First-principles data

1. Ni6Si2B (space group P-62m): DFT (r2SCAN) cell volume 90.00 Å³, number of atoms in the cell 9, volume per atom 10.00 Å³